DFT results

monoclinic cesium neodymium protactinium selenide (Cs₂Nd₂PaSe₆) (#12)
functional: r2SCAN+rVV10
remark: 4f levels left out
energy above hull (E_hull): 7 meV per atom
volumetric mass density: 5.20 g/cm^3
total magnetic moment without the 4f contribution: 1 μB per formula unit
formation energy per atom including spin-orbit coupling: -1.911 eV/atom

trigonal magnesium cobalt chloride (Mg₂CoCl₆) (#162)
functional: r2SCAN+U+rVV10
energy above hull (E_hull): 2 meV per atom
volumetric mass density: 2.73 g/cm^3